Computed values

| Formula | Space group | Method | Magnetic moment [μB/formula unit] |
|---|---|---|---|
| AuNi2Rb3F9 | #123 | r2SCAN+U | 0.00 |
| Mg4TeSe3 | #215 | r²SCAN | 0.00 |
| Ca2SnS4 | Pbam | r2SCAN+rVV10 | 0.00 |
| CoFeTi2 | #123 | r²SCAN | 0.95 |
| Ga2Cu13 | #2 | r²SCAN | 0.00 |
| ZnIn2GeAs4 | I-42m | r2SCAN+rVV10 | 0.00 |
| Cu2SiTe3 | #9 | HSEsol | 0.00 |
| BO | Immm | r²SCAN | 0.00 |